[r2SCAN+rVV10] Sn3Ca2SrTe6 (P-3m1, #164), (01-14)-oriented surface: surface ionization energy = 4.29 eV
[r2SCAN+U] SrFe3P3O12 (Imma, #74), (010)-oriented surface, terminated by a half layer of O over a half layer of SrPO2, a half layer of O and FeO2, from the bulk band edges: surface ionization energy = 6.16 eV
[DFT-r2SCAN] lithium hexafluorotantalate (R-3, #148), (10-14)-oriented surface, terminated by a half layer of F over a half layer of F and LiTaF2, from the bulk band edges: surface ionization energy = 10.91 eV
[DFT-HSE06] CuY2O4 (Cmce, #64), (100)-oriented surface, terminated by a half layer of CuO2 over Y, from the bulk band edges: surface ionization energy = 6.85 eV
[DFT-HSE06] ordered AlSb0.5P0.5 (I-42d, #122), (101)-oriented surface, terminated by a half layer of Al over Sb, from the bulk band edges: surface ionization energy = 5.50 eV
[DFT-PBEsol] SnCa2Te3 (Immm, #71), (100)-oriented surface, 8.9 Å thick layer: surface ionization energy = 3.98 eV
[DFT-HSE06] sodium metastannate (C2/c, #15), (13-3)-oriented surface, terminated by O over Na2SnO, from the bulk band edges: surface ionization energy = 6.43 eV
[DFT-HSE06] Te2SO7 (Pmn2_1, #31), (010)-oriented surface, terminated by O over S (out of SO2), 2 O (out of SO2), O and 2 Te, from the bulk band edges: surface ionization energy = 9.44 eV
[DFT (LDA)] Hg2AgBSe4 (I-4, #82), (100)-oriented surface, 11.5 Å thick layer: surface ionization energy = 5.52 eV
[r2SCAN+U] FeRbF6 (R-3, #148), (11-20)-oriented surface: surface ionization energy = 9.71 eV
[DFT-r2SCAN] TiLa2O5 (Pnma, #62), (101)-oriented surface, terminated by O over Ti, from the bulk band edges: surface ionization energy = 5.79 eV
[DFT-HSE06] NiAs-type MgTe (P63/mmc), (10-10) surface, ending in Te over 2 Mg, from the bulk band edges: surface ionization energy = 6.09 eV
[DFT-HSE06] CaSiP2O8 (C2/m, #12), (112)-oriented surface, terminated by O over O and P, from the bulk band edges: surface ionization energy = 9.69 eV
[r2SCAN+rVV10] C16H12CdCl2N4O2 (C2/c, #15), (100)-oriented surface, terminated by Cl over Cd, from the bulk band edges: surface ionization energy = 7.77 eV
[DFT-HSE06] Ca2O(SO4) (C2/m), (20-1) surface, ending in 2 O over S, from the bulk band edges: surface ionization energy = 5.52 eV
[DFT-r2SCAN] PdP2O6 (Pmna, #53), (001)-oriented surface, terminated by a half layer of O over 2 O and PdP2, from the bulk band edges: surface ionization energy = 8.25 eV
[DFT-PBEsol] Li2ZnGeO4 (Pmn21), (010) surface: surface ionization energy = 6.15 eV
[DFT-HSE06] Ca2WO5 (C2), (100) surface, ending in O over Ca, from the bulk band edges: surface ionization energy = 6.45 eV
[DFT-HSE06] MgCu2SiS4 (I-42m, #121), (105)-oriented surface, terminated by S over Cu, Si, S and S, from the bulk band edges: surface ionization energy = 5.95 eV
[r2SCAN+rVV10] Ba2PI (R-3m, #166), (10-14)-oriented surface: surface ionization energy = 3.44 eV
[DFT-HSE06] CdI2, sheet: ionization potential = 7.04 eV
[mBEEF] ordered Ge0.75Si0.25 (Pmm2, #25), (010)-oriented surface, H-capped slab of thickness 6.5 Å: surface ionization energy = 5.03 eV
[DFT-HSE06] La2CF2 (P-3m1, #164), (0001)-oriented surface, terminated by F over La, from the bulk band edges: surface ionization energy = 3.82 eV
[DFT-HSE06] Al2Sr3As4 (C2/c, #15), (001)-oriented surface, terminated by a half layer of Sr over AlAs, from the bulk band edges: surface ionization energy = 3.76 eV